When Ho2ZnS4 (Pnma) is calculated with r2SCAN meta-GGA, the electron density-of-states effective mass is 0.99 m_0, the effective density of states in the conduction band at 300 K is 2.5e+19 cm^-3, the energy of the next conduction band above the lowest one is 0.00 eV, the hole mass is 0.83 m_0, the hole DOS mass m$_{dh}$ is 0.91 m_0 and the effective density of states in the valence band at 300 K is 2.2e+19 cm^-3.